Ti3N2 (space group R-3c), temperature: 600; PET-OMAD, anharmonic (SCPH), on a structure that the potential relaxed and DFT didn't; MLP-based SCPH phonon entropy Sph at 600 K 152.5 J/(mol K); lowest temperature of dynamical stability from SCPH with an MLIP 0.0 K; degree of anharmonicity σ at 600 K from SCPH with a machine-learning interatomic potential, neglecting zero-point vibrations 0.20